{"formula": "ludwigite (Mg2FeO2(BO3))", "xc": "r2SCAN+U", "unit cell volume [Å³]": 343.1, "number of formula units Z": 4, "volume per atom [Å³]": 9.530}
{"formula": "Ca2CdSnF8", "sg": "#99", "xc": "PBE+D3(BJ)", "unit cell volume [Å³]": 179.5, "number of atoms in the cell": 12}
{"formula": "Hg11Te12", "sg": "#111", "xc": "r2SCAN+rVV10", "cell volume (Z = 1) [Å³]": 786.1}
{"formula": "alpha-Al2O3", "xc": "rigid-ion Morse (force field)", "conventional cell volume (hexagonal axes) [Å³]": 250.1, "number of formula units Z": 6}
{"formula": "Pt9MgAl2", "sg": "P-3m1", "xc": "PBEsol", "cell volume V (Z = 1) [Å³]": 176.1}
{"formula": "La3InSe6", "sg": "#36", "xc": "r2SCAN+rVV10", "unit cell volume (40 atoms) [Å³]": 1202}
{"formula": "Ag2Al2S2TeSe", "sg": "#1", "xc": "r²SCAN", "cell volume [Å³]": 193.2, "number of formula units Z": 1, "volume per atom [Å³]": 24.15}
{"formula": "La7IrPt4", "sg": "#8", "xc": "r²SCAN", "conventional cell volume [Å³]": 707.3, "number of formula units Z": 2, "volume per atom [Å³]": 29.47}
{"formula": "PbO-type FeTe", "xc": "B3LYP", "volume of the unit cell [Å³]": 205.9, "number of atoms in the cell": 4}
{"formula": "YTa2Fe3", "sg": "#123", "xc": "r²SCAN", "volume of the conventional unit cell (Z = 1) [Å³]": 94.56}
{"formula": "SrPdSn", "sg": "#14", "xc": "r²SCAN", "cell volume V [Å³]": 320.8, "number of atoms in the cell": 12}
{"formula": "UVC2", "sg": "Pnma", "xc": "r²SCAN", "cell volume V [Å³]": 190.2, "number of formula units Z": 4, "volume per atom [Å³]": 11.89}